Cu3MnO6 [#65] was studied in r2SCAN+U, where its mean Bader basin volume (Cu) equals 8.5 Å³, its mean Bader basin volume (Mn) equals 8.2 Å³ and its mean Bader basin volume (O) equals 10.9 Å³.
Mo6Fe11C5 [#12] was studied in DFT-r2SCAN (remark: metallic, and in good metals electrons carry most of the heat), where its bulk over shear modulus equals 2.24, its longitudinal sound speed equals 6.31 km/s, its transverse sound speed equals 3.33 km/s, its mean sound speed equals 3.73 km/s, its Debye temperature equals 496 K and its minimum lattice thermal conductivity equals 1.4 W/(m K).
BaMnTcO6 [#149] was studied in r2SCAN+U, where its hole mass (in the ab plane) equals 28 m_e.
ScTaMn4 [R3m] was studied in DFT-r2SCAN, where its net moment equals 0.69 μB/atom.
A Si interstitial (Si_{i}) in Si was studied in DFT-HSE06, where its transition level above valence band (+2/0) equals 0.66 eV, its transition level below conduction band (+2/0) equals 0.49 eV, its transition level above valence band (0/-1) equals 1.10 eV and its transition level below conduction band (0/-1) equals 0.04 eV.
Within DFT-r2SCAN, Be8BAsSe2S6 [#156] is found to have an electronic permittivity by r2SCAN of 5.58.
Within DFT-r2SCAN, PbB4O7 [#31] is found to have a nearest neighbours (B–O) of 1.42 Å and a nearest neighbours (Pb–O) of 2.48 Å.
Ca3SbN [#194] was studied in DFT-r2SCAN, where its field gradient Vzz (Ca) equals 3.41 ×10²¹ V/m², its field gradient's asymmetry (Ca) equals 0.01, its quadrupole coupling size (Ca) equals 3.36 MHz, its highest NQR line (Ca) equals 0.720 MHz, its field gradient Vzz (Sb) equals 9.28 ×10²¹ V/m² and its field gradient's asymmetry (Sb) equals 0.00.
Within r2SCAN+rVV10, BiInS2 [#166] is found to have an electrons per atom (filled shells, Bi 6s) of 2.0, a band centre from the Fermi level (filled shells, Bi 6s) of -10.80 eV, an electrons per atom (filled shells, Bi 6p) of 2.7, a band centre from the Fermi level (filled shells, Bi 6p) of -2.77 eV, an electrons per atom (filled shells, In 5s) of 0.9 and a band centre from the Fermi level (filled shells, In 5s) of -7.08 eV.
Within DFT-HSE06, MgIn6Sn2 (10-10) [#164] (9.0 Å thick) (remark: doubtful) is found to have a density of states within about 0.2 eV of the Fermi level of 0.291 states/eV per atom.
Ir2ZrAl [P4/mmm] was studied in DFT-r2SCAN, where its unscreened plasma energy of free electrons equals 6.33 eV, its least unscreened plasma energy over polarisations equals 6.01 eV, its lowest plasmon equals 19.68 eV, its sunlight absorbed by an opaque piece equals 45 %, its daylight through a 10 nm film equals 26 % and its width of hyperbolic range equals 0.00 eV.
Within DFT-r2SCAN, BaGa4O7 (10-10) [#176] (terminated by BaGa2O4 over Ga4O6, from the bulk band edges) is found to have a surface ionization energy of 6.61 eV.